Calculated properties

Calculations on BiV2O6 (C2/m) (double counting: following, kelvin: 600) with PBEsol+DMFT at 600 K yield a magnetic ions' share of the states at the poorer edge of the gap by DMFT, taken as 0 if there is no gap or a wide band sets it of 0.0 % and an electronic heat capacity coefficient by DMFT of 22.5 mJ/(mol K²).
Calculations on CaYCo2O6 (Imm2) (double counting: following, kelvin: 600) with PBEsol+DMFT at 600 K yield a magnetic ions' share of the states at the poorer edge of the gap by DMFT, taken as 0 if there is no gap or a wide band sets it of 0.0 % and an electronic heat capacity coefficient by DMFT of 69 mJ/(mol K²).
With PBEsol+DMFT at 600 K with a fixed double counting, we obtain for NiS₄V₂ (C2/m) (double counting: fixed, kelvin: 600) a magnetic ions' share of the states at the poorer edge of the gap by DMFT, taken as 0 if there is no gap or a wide band sets it of 0.0 % and an electronic heat capacity coefficient by DMFT of 43.4 mJ/(mol K²).
Calculations on CoO₂ (P4₂/mnm) (double counting: following, kelvin: 600) with PBEsol+DMFT at 600 K yield a magnetic ions' share of the states at the poorer edge of the gap by DMFT, taken as 0 if there is no gap or a wide band sets it of 0.0 % and an electronic heat capacity coefficient by DMFT of 18.0 mJ/(mol K²).